rock-salt ScP [Fm-3m]
functional: rev-vdW-DF2
conventional cell volume: 148.0 Å³
number of formula units Z: 4
volume per atom: 18.50 Å³

As4 K5 [No. 5]
functional: r2SCAN+rVV10
conventional cell volume (Z = 4): 1306 Å³

Ba2 I1 O3 Ru1 [No. 129]
functional: r2SCAN+rVV10
conventional cell volume: 284.9 Å³
number of atoms in the cell: 14

Y5Ta2O12 [C2/m]
functional: MACE-MPA-0 (machine-learned potential)
conventional cell volume (Z = 2): 519.7 Å³

Cd1 S1 Se2 Zn2 [No. 8]
functional: vdW-DF-C09
conventional cell volume: 284.5 Å³
number of formula units Z: 2

NbIrSi [F-43m]
functional: r2SCAN
conventional cell volume: 207.5 Å³
number of formula units Z: 4

Co4 Ni3 Pt3 [No. 65]
functional: PBEsol
remark: doubtful: it relaxed to a cell whose proportions differ from the given one's by over 8%
conventional cell volume (20 atoms): 239.0 Å³
volume per atom: 11.95 Å³

strontium molybdate(VI) [No. 166]
functional: PBEsol
conventional cell volume (hexagonal axes): 214.2 Å³
number of atoms in the cell: 18